DFT results

Crystal, Symmetry, Functional, Result
monoclinic CsKNiC4N4, "C2/c, no. 15", r2SCAN meta-GGA, ω_max 2194 cm^-1; ⟨ω_ph⟩ 474 cm^-1; first-moment Debye temperature 909 K; max. phononic bandgap width 1585 cm^-1; ZPE 88.2 meV atom⁻¹; heat capacity per unit mass at constant volume and 298 K 0.620 J g⁻¹ K⁻¹
triclinic TaCuO3F, "P-1, no. 2", r2SCAN meta-GGA, ω_max 1016 cm^-1; highest zone-centre LO frequency 1016 cm^-1; ⟨ω_ph⟩ 352 cm^-1; first-moment Debye temperature 676 K; max. phononic bandgap width 115 cm^-1; ZPE 65.5 meV atom⁻¹